Task: estimate the r²SCAN result for the manganese iridium cobalt germanide MnIrCoGe (No. 216).
Answer: unit cell volume (16 atoms) 207.9 Å³

Q: What does r2SCAN+rVV10 give for SnSTe (Aem2)?
A: The unit cell volume is 335.0 Å³, the number of formula units Z is 4 and the volume per atom is 27.92 Å³.

Q: What does SevenNet-0 (machine-learned potential) give for PbSnZnTe3 (I4mm)?
A: The unit cell volume is 379.8 Å³ and the number of atoms in the cell is 12.

Task: estimate the r2SCAN+rVV10 result for AsN$_{9}$ (No. 14).
Answer: unit cell volume (40 atoms) 544.0 Å³ and volume per atom 13.60 Å³

Task: estimate the r2SCAN+D4 result for the lithium yttrium bismuth iodide Li$_{2}$YBiI$_{6}$ (No. 11).
Answer: unit cell volume 733.6 Å³ and number of atoms in the cell 20

Q: What does MACE-MPA-0 (machine-learned potential) give for Al5CoPd3Pt (Pmm2)?
A: The unit cell volume is 138.3 Å³, the number of formula units Z is 1 and the volume per atom is 13.83 Å³.

Task: estimate the r²SCAN result for the ruthenium silver fluoride RuAgF$_{6}$ (No. 163).
Answer: unit cell volume (16 atoms) 235.0 Å³

Task: estimate the r²SCAN result for the Sc-Hf-Al compound ScHfAl$_{4}$ (No. 216).
Answer: unit cell volume (Z = 4) 419.3 Å³ and volume per atom 17.47 Å³